Task: estimate the PET-OMat-S (machine-learned potential) result for SrPdCuZn in R3m.
Answer: cell volume V (hexagonal axes) 264.4 Å³ and number of formula units Z 3

Q: What does AM05 give for MgTiZnGa in Pmmm?
A: The cell volume V (Z = 1) is 63.06 Å³.

Task: estimate the GGA-PBEsol result for IrCuGa4 in I422.
Answer: cell volume V 182.7 Å³, number of atoms in the cell 12 and volume per atom 15.22 Å³

Q: What does r2SCAN meta-GGA give for Dy5Pd2In4 in Pbam?
A: The cell volume V (Z = 2) is 529.5 Å³.

Q: What does GGA-PBEsol give for Cd4SbAsBr2 in I-4?
A: The cell volume V (16 atoms) is 514.6 Å³ and the volume per atom is 32.16 Å³.

Task: estimate the HSE06 hybrid DFT result for HfMoInN in P-3m1.
Answer: cell volume V 126.3 Å³ and number of formula units Z 2

Task: estimate the GGA-PBEsol result for TiHfCN in P4/mmm.
Answer: cell volume V (4 atoms) 43.07 Å³

Task: estimate the GGA-PBE result for RuCoNiGe6 in P3m1.
Answer: cell volume V 147.4 Å³ and number of formula units Z 1

Q: What does GGA-PBEsol give for BaAgSb in P63/mmc?
A: The cell volume V is 181.9 Å³, the number of formula units Z is 2 and the volume per atom is 30.32 Å³.

Task: estimate the GGA-PBEsol result for LiFe2Si in Fm-3m.
Answer: cell volume V 164.6 Å³ and number of formula units Z 4

Q: What does GGA-PBEsol give for Ag9Al5Zn in R3?
A: The cell volume V (hexagonal axes, Z = 3) is 785.9 Å³.

Q: What does PET-OMat-S (machine-learned potential) give for Li3AuZn in C2/c?
A: The cell volume V is 306.1 Å³ and the number of formula units Z is 4.